Cu2MgSn3S8 (R-3m); DFT-r2SCAN; conduction-band effective mass parallel to the ab plane 0.25 m_0; electron m* (∥ c) 0.18 m_0